DFT results

[DFT-r2SCAN] Ga2Co3V3 (Pn-3m): interband ε_2 at 0.5 eV = 78, interband ε_2 at 0.75 eV = 42, interband ε_2 at 1 eV = 25, interband ε_2 at 1.25 eV = 17, interband ε_2 at 1.5 eV = 19, interband ε_2 at 2 eV = 45
[DFT-r2SCAN] AlMo2C MAX phase (P63/mmc): interband ε_2 at 0.5 eV = 31, interband ε_2 at 0.75 eV = 18, interband ε_2 at 1 eV = 22, interband ε_2 at 1.25 eV = 30, interband ε_2 at 1.5 eV = 27, interband ε_2 at 2 eV = 14
[r2SCAN+U] Mn2Ti3SnP6O24 (R3): stiffness coefficient c15 = 0.7 GPa
[r2SCAN shifted to the HSE06 gap] PdNa6Cl8 (Fm-3m): direct absorption coefficient at 589 nm = 0.00 per μm, ideal solar conversion efficiency of a 0.5 micron thick PV cell without phonon-assisted absorption = 4.7 %
[r2SCAN+rVV10] CuGaS2(101) [I-42d] with a Cu2MgSiS4(010) [Pmn21] overlayer: ideal work of separation (W_sep) = 0.346 J/m², minimum distance across the interface d_min = 2.25 Å, dipole potential step across the interface = -0.205 eV
[DFT-r2SCAN] a-Sn21.3In6.6W4.9O67.2 (remark: a learned potential made the glass): static dielectric constant ε_0 = 14.319
[DFT-r2SCAN] Ta3Ru5 (Pbam): interband ε_2 at 3 eV = 33, interband ε_2 at 5 eV = 18
[HSE06 + spin-orbit coupling] junction between Al0.3125Ga0.6875As0.875P0.125 and Ga0.75In0.25As on GaAs(001): CBO (Ga0.75In0.25As relative to Al0.3125Ga0.6875As0.875P0.125) = -0.538 eV, VBO (Al0.3125Ga0.6875As0.875P0.125 relative to Ga0.75In0.25As) = -0.324 eV, calculated band gap E_g of Al0.3125Ga0.6875As0.875P0.125 = 1.81 eV, calculated band gap E_g of Ga0.75In0.25As = 0.950 eV
[WC] La3Si4Sn2 (C2/m) (remark: doubtful: it includes the strain energy of another functional's geometry): heat of formation = -0.56 eV atom⁻¹
[r2SCAN+rVV10 with HSE06 band edges] CsTeSe3 (P21/c), point defect Sb_Se, Wyckoff 4e, x = 0.45, y = 0.2, z = 0.58: full width at half maximum of the emission band at 300 K for electron capture at charge 0 = 0.30 eV
[r2SCAN+D4] Zn2AlBiO6 (R3) (remark: doubtful): mean clamped-ion dielectric constant = 5.083, direction-averaged n(0) = 2.255
[r2SCAN+rVV10] AuNaK4P2 (P63/mmc): E_hull = 46 meV atom⁻¹, atomization energy per atom = 2.42 eV atom⁻¹, mass per unit volume = 3.01 g/cm^3, formation energy with SOC = -0.456 eV atom⁻¹